monoclinic MnPdO4 (No. 14), (11-1) face by DFT (r2SCAN) -> specific surface energy 1.07 J m-2
tetragonal Ba3Nb2O7 (No. 139) by DFT (r2SCAN) -> average phonon frequency of the Ba atoms 105 cm-1, average phonon frequency of the Nb atoms 244 cm-1, average phonon frequency of the O atoms 375 cm-1
hexagonal Sc3IrPd2Sn3 (No. 189) by DFT (r2SCAN) -> DOS at the Fermi level (SOC included) 0.34 per eV per atom
trigonal ZrPtSe2Te2 (No. 164), neutral Pt vacancy defect, 24-atom cell, μi = μi(pure element) by r2SCAN-L (remark: doubtful: it includes the strain energy of another functional's geometry) -> E_f 2.55 eV
rhombohedral CaMg3Ni8 (No. 160) by DFT (r2SCAN) -> N(EF) 0.76 per eV per atom
BiInO3 (R3c), (11-20) surface, 11.7 Å film by DFT-LDA -> surface IP 6.46 eV
monoclinic Li3CrV4O8 (No. 12) by r2SCAN+U -> closest Cr–O contact distance 2.00 Å, closest V–O contact distance 2.04 Å, closest Li–O contact distance 2.11 Å
Be2PAt (I-42d) by hybrid DFT (HSE06) -> theoretical Eg^dir 2.137 eV
glassy In0.89Hf0.11O1.555 by DFT (r2SCAN) (remark: a learned potential made the glass) -> DC dielectric constant 17.073
GdP5 (P21/m) by DFT (r2SCAN) (remark: without LO-TO splitting) -> maximum zone-center phonon frequency (no LO-TO splitting) 504 cm-1
tetragonal Hf2Rh2Cu2InAl (No. 115) by DFT (r2SCAN) -> DOS at the Fermi level (SOC included) 0.55 per eV per atom
tetragonal NiAgAl2 (No. 123), neutral Ni antisite on the Al site, 32-atom cell, μi = μi(pure element) by SOGGA -> E_f 0.34 eV
RbIF, (101) film, about 8 Å thick (on the ordered crystal's own axes), with K for the outermost Rb by HISS -> theoretical Eg^dir 3.060 eV
trigonal GdTiSbO6 (No. 149) by DFT (r2SCAN) -> average Gd Bader charge 2.30 e, average Ti Bader charge 2.36 e, average Sb Bader charge 3.07 e, average O Bader charge -1.29 e
tetragonal La3Ga2AlCr2O12 (No. 142) by hybrid DFT (HSE06) -> theoretical energy gap 4.50 eV
tetragonal SRO (No. 140), In incorporated on the Sr sublattice, substituted fraction x = 1/8 by HISS -> net spin magnetic moment per cell 15 Bohr magnetons, highest spin moment of any atom 1.269 Bohr magnetons
monoclinic C14H8CuN4S2 (No. 15) by r2SCAN+rVV10 -> average Bader volume of Cu 10.2 Å^3, average Bader volume of C 10.4 Å^3, average Bader volume of N 15.4 Å^3, average Bader volume of H 6.5 Å^3, average Bader volume of S 28.6 Å^3
Heusler Pd2HfSn (No. 225) by DFT (r2SCAN) -> ħω_p 4.36 eV, Fermi-surface rms average of vF 5.95 ×10⁵ m/s, interconnect figure of merit ρλ 15.6 ×10⁻¹⁶ Ω m²
trigonal BaMg5As4 (No. 164), Ba interstitial by hybrid DFT (HSE06) (remark: further charges may be stable) -> (+2/+1) defect level above the top of the valence band 1.32 eV, (+2/+1) defect level below the bottom of the conduction band 0.06 eV, (+1/0) defect level above the top of the valence band 1.37 eV, donor ionization energy (+1/0) 0.02 eV
orthorhombic gallium monoxide (No. 71), at 2 gigapascals by DFT (PBEsol) (remark: without LO-TO splitting) -> maximum zone-center phonon frequency (no LO-TO splitting) 574 cm-1
hexagonal YSH (No. 194), under biaxial strain of +1% in the (11-20) plane by DFT (PBEsol) -> lowest zone-center optical phonon frequency (negative if imaginary) 125.7 cm-1
cubic LaAlO3 (Pm-3m) by DFT-LDA (remark: doubtful: it includes the strain energy of another functional's geometry) -> ΔHf -3.72 eV atom⁻¹ [experiment: La2Al2O6 (R-3c): formation enthalpy -3588 kJ/mol (298 K)]
rhombohedral BaPd12B6 (No. 166) by DFT (r2SCAN) -> ħω_p 3.16 eV, Fermi-surface rms average of vF 3.86 ×10⁵ m/s, interconnect figure of merit ρλ 19.9 ×10⁻¹⁶ Ω m², minimum plasma frequency 2.87 eV, largest intraband plasma frequency 3.29 eV, ρ0λ along the best axis 19.0 ×10⁻¹⁶ Ω m²
monoclinic ordered Sn0.0625Ge0.375Si0.5625 (No. 6), Ga incorporated on the Si sublattice (site 1 of 9), substituted fraction x = 1/18 by GFN1-xTB (tight binding) -> theoretical E_LUMO − E_HOMO 0.000 eV
rhombohedral InGa2AlSb4 (No. 160) by DFT (PBEsol) -> ΔHf -0.10 eV atom⁻¹
InMoO4 (Cmmm) by r2SCAN+U -> atomic volume 12.1 Å³/atom
tetragonal Ba4SbAsO (No. 107) by r2SCAN+rVV10 -> incompressibility 39 GPa
orthorhombic Nb5Ir7 (No. 25) by DFT (r2SCAN) -> electronic density of states near the Fermi level (within about 0.4 eV) 0.780 states/eV per atom
rhombohedral KIn2Cu3P2 (No. 166), in the unit cell of KNa2Cu3P2 by WC -> electronic density of states near the Fermi level (within about 0.2 eV) 0.409 states/eV per atom
cubic YZrMo4 (No. 216) by DFT (r2SCAN) (remark: metallic, and in good metals electrons carry most of the heat) -> K/μ 3.44, speed of sound (longitudinal) 5.36 km s⁻¹, shear wave velocity 2.45 km s⁻¹, average acoustic velocity 2.76 km s⁻¹, Debye temperature θD 309 K, amorphous limit of the lattice thermal conductivity 0.80 W/mK
tetragonal Ba2PtZn7 (No. 115) by DFT (r2SCAN) -> occupation n_5p per Ba atom 6.0, centroid of the occupied Ba 5p PDOS (EF = 0) -13.53 eV, occupation n_5d per Pt atom 9.5, centroid of the occupied Pt 5d PDOS (EF = 0) -2.91 eV, occupation n_3d per Zn atom 10, centroid of the occupied Zn 3d PDOS (EF = 0) -7.37 eV
CaIr2P2 (P3221) by HSE06+SOC -> intrinsic carrier concentration at 300 K 1.1e+15 cm^-3, intrinsic carrier concentration at 600 K 1e+18 cm^-3, intrinsic carrier concentration at 900 K 1.4e+19 cm^-3